Q: What does HSE06 give for the point defect Clᵢ in a-TeO₂ (mean over sites, Fermi level at the valence band's top, against Cl2 molecules) (remark: this method failed its lab check; a learned potential made the glass)?
A: The E_f (q = 0) is 1.02 eV and the E_f (q = -1) is 1.60 eV.